| Formula | Space group | Theory | Result |
|---|---|---|---|
| B2 ScZn | Pm-3m | LDA | cell volume V 34.33 Å³; number of atoms in the cell 2; volume per atom 17.16 Å³ |
| TiCoGa | P-62m, #189 | PBE | unit cell volume (Z = 3) 122.8 Å³ |